Simulation summary

## orthorhombic C8H12CoN2O4S [Pmc2_1]
r2SCAN+rVV10 shifted to the HSE06 gap results
direct optical absorption onset E_onset at 1 μm⁻¹: 6.07 eV
calculated energy difference ΔE (absorption onset minus band gap): 1.37 eV
direct optical absorption onset E_onset at 10 μm⁻¹: 7.54 eV
589 nm absorption coefficient due to k-conserving transitions: 0.00 per μm
ideal solar cell efficiency η (thickness L = 0.5 μm, direct absorption): 0.0 %

## Li4VO4F [Cc]
r2SCAN shifted to the HSE06 gap results
direct optical absorption onset E_onset at 1 μm⁻¹: 5.82 eV
calculated energy difference ΔE (absorption onset minus band gap): 0.08 eV
direct optical absorption onset E_onset at 10 μm⁻¹: 5.85 eV
589 nm absorption coefficient due to k-conserving transitions: 0.00 per μm
ideal solar cell efficiency η (thickness L = 0.5 μm, direct absorption): 0.0 %

## monoclinic YNd2Rb3O6 [C2/m]
r2SCAN shifted to the HSE06 gap results
remark: 4f levels left out
direct optical absorption onset E_onset at 1 μm⁻¹: 5.00 eV
calculated energy difference ΔE (absorption onset minus band gap): 0.09 eV
direct optical absorption onset E_onset at 10 μm⁻¹: 5.38 eV
589 nm absorption coefficient due to k-conserving transitions: 0.00 per μm
ideal solar cell efficiency η (thickness L = 0.5 μm, direct absorption): 0.0 %

## orthorhombic GaNaK2O3 [Cmme]
r2SCAN shifted to the HSE06 gap results
direct optical absorption onset E_onset at 1 μm⁻¹: 4.44 eV
calculated energy difference ΔE (absorption onset minus band gap): 0.10 eV
direct optical absorption onset E_onset at 10 μm⁻¹: 5.10 eV
589 nm absorption coefficient due to k-conserving transitions: 0.00 per μm
ideal solar cell efficiency η (thickness L = 0.5 μm, direct absorption): 0.0 %